First-principles data

| Compound | Symmetry | Theory | Unit cell volume (6 atoms) [Å³] | Volume per atom [Å³] |
|---|---|---|---|---|
| TaBeB | P63/mmc | r2SCAN | 59.22 | 9.870 |